First-principles data

melt-quenched amorphous Zr-Pt-P (35 at.% Pt and 15 at.% P, balance Zr) was studied in DFT-r2SCAN (remark: a learned potential made the glass; not converged), where its 300 K thermopower equals 1.8 uV/K.

Within DFT-r2SCAN, glassy Ni-B-P (40 at.% B and 8 at.% P, balance Ni) (remark: a learned potential made the glass; not converged) is found to have a 300 K thermopower of 2.4 uV/K.

melt-quenched amorphous W-Mo-B (31 at.% Mo and 10 at.% B, balance W) was studied in DFT-r2SCAN (remark: a learned potential made the glass; some cells are partly ordered; not converged), where its 300 K thermopower equals 1.2 uV/K.

melt-quenched amorphous W-Al (22 at.% Al, balance W) was studied in DFT-r2SCAN (remark: a learned potential made the glass; some cells are partly ordered; not converged), where its 300 K thermopower equals 0.7 uV/K.

melt-quenched amorphous Cu4NbNiTiZr was studied in DFT-r2SCAN (remark: a learned potential made the glass; not converged), where its 300 K thermopower equals 2.2 uV/K.

Within DFT-r2SCAN, melt-quenched amorphous Mo-B (28 at.% B, balance Mo) (remark: a learned potential made the glass; not converged) is found to have a 300 K thermopower of 0.2 uV/K.